r2SCAN run on Hf2NiRh in P4/mmm finished: cell volume (4 atoms) = 65.63 Å³
r2SCAN run on Si3Sn4 in R3m, rhombohedral finished: unit cell volume (hexagonal axes) = 1189 Å³, number of atoms in the cell = 42, volume per atom = 28.31 Å³
PET-MAD-S 1.6 (machine-learned potential) run on CuPt-ordered In0.5Ga0.5Sb in R3m, rhombohedral finished: unit cell volume (hexagonal axes, 12 atoms) = 384.0 Å³
PET-OMat-S (machine-learned potential) run on AgC2Mn6Zn in P4/mmm, tetragonal finished: conventional cell volume (Z = 1) = 117.3 Å³
vdW-DF-cx run on α-lanthanum metal finished: unit cell volume = 135.6 Å³, number of atoms in the cell = 4
PET-OMat-S (machine-learned potential) run on GaAlNP in P3m1 finished: unit-cell volume = 63.72 Å³, number of atoms in the cell = 4
r²SCAN+rVV10 run on CsInP2 in P21, monoclinic finished: volume of the conventional unit cell = 245.8 Å³, number of atoms in the cell = 8
PET-OMAD-S (machine-learned potential) run on Ga4As3Sb in I-42m finished: volume of the conventional unit cell (16 atoms) = 385.0 Å³, volume per atom = 24.06 Å³
SevenNet-l3i5 (machine-learned potential) run on Sc3ZnAl2 in P4/mmm (remark: doubtful: it relaxed to a cell whose proportions differ from the given one's by over 8%) finished: unit cell volume (Z = 1) = 113.9 Å³
LAK run on hP12-tungsten diboride finished: cell volume V = 111.2 Å³, number of atoms in the cell = 12, volume per atom = 9.270 Å³
HSE06 run on Cd2SnSiN4 in Pmn21 finished: cell volume (16 atoms) = 216.0 Å³
r2SCAN run on cubic strontium hafnium oxide in Pm-3m, cubic finished: unit cell volume = 69.21 Å³, number of atoms in the cell = 5
revTPSS run on AuSbSn in F-43m, cubic finished: unit cell volume (Z = 4) = 305.7 Å³, volume per atom = 25.48 Å³
r2SCAN run on Mg2MoO6V in R3, rhombohedral finished: volume of the conventional unit cell (hexagonal axes, Z = 3) = 312.3 Å³
r2SCAN run on BaIn6 in P4/nbm, tetragonal finished: conventional cell volume (Z = 2) = 418.2 Å³
r2SCAN run on Ba3V2O7 in I4/mmm finished: unit cell volume = 330.5 Å³, number of atoms in the cell = 24